Computed values

- Ge2 Pd3 Ru3 Si1 [P$\bar{6}$, No. 174]: PET-OMAD-S (machine-learned potential) G$_{VRH}$ 47.86 GPa, Hill-averaged Young's modulus 133.0 GPa, elastic constant C$_{11}$ 258.6 GPa, elastic constant C$_{12}$ 199.2 GPa, elastic constant C$_{13}$ 170.2 GPa, elastic constant C$_{33}$ 221.9 GPa